crystal & space group & method & volume of the conventional unit cell (16 atoms) [Å³] \\
\hline
cubic BiRb$_{3}$ & Fm$\bar{3}$m, no. 225 & AM05 & 732.1 \\